{"formula": "CePt intermetallic", "sg": "Cmcm", "xc": "revTPSS", "μ_spin(Ce) [μ_B]": 0.56}